First-principles data

Task: estimate the PBEsol+DMFT result for Mn2NiPdAl4 (space group Pmmm).
Answer: maximum long-time d-shell magnetic moment in the paramagnetic phase 2.210 μ_B and maximum equal-time d-shell moment 2.726 μ_B

Q: What does r2SCAN meta-GGA give for Ti2NbO6 (space group P-31m)?
A: The site-averaged Ti spin moment (incl. induced contributions) is 0.46 μ_B.

Q: What does r2SCAN meta-GGA give for NaLaCd2O4 (space group I4/mmm)?
A: The energy spacing of the two uppermost valence bands is 0.00 eV.

Task: estimate the r2SCAN meta-GGA result for La2Ag3InAl4 (space group P-4m2).
Answer: La 5d contribution to N(E_F) in states per eV per La atom 0.79, La 4f contribution to N(E_F) in states per eV per La atom 0.073, Ag 4d contribution to N(E_F) in states per eV per Ag atom 0.061, In 5s contribution to N(E_F) in states per eV per In atom 0.022, In 5p contribution to N(E_F) in states per eV per In atom 0.20 and Al 3p contribution to N(E_F) in states per eV per Al atom 0.32

Task: estimate the HSE06 hybrid DFT result for Sb substituting for Se (site 2 of 5) in Cd4Zn4S3Se5 (space group P3m1) (1 in 15) (remark: doubtful).
Answer: M_tot per cell 0.000 μ_B and maximum spin magnetic moment on a single atom 0.000 μ_B

Task: estimate the r2SCAN meta-GGA result for Mg3Mo2O8(SeO3) (space group P-1).
Answer: elastic constant C24 6.3 GPa, elastic constant C25 0.3 GPa, elastic constant C26 2.9 GPa, elastic constant C34 13.7 GPa, elastic constant C35 11.0 GPa and elastic constant C36 0.5 GPa

Task: estimate the MACE-MPA-0 (machine-learned potential) result for Ga4AlP4Sb (space group Imm2) (-2% equibiaxial strain in (001)).
Answer: strain energy per atom 6.196 meV per atom and average in-plane stress (tensile positive) -2.226 GPa

Q: What does HSE06 hybrid DFT give for TaGa3 (space group Fmmm)?
A: The calculated E_gap is 0.0 eV.